First-principles data

r2SCAN+rVV10 with HSE06 band edges predicts that antisite Sb on the Al sublattice (SbAl) in cubic ordered Ga0.875Al0.125Sb (space group F-43m) (remark: further charges may be stable) has an emission width at 300 K (electron capture at charge +2) of 0.17 eV.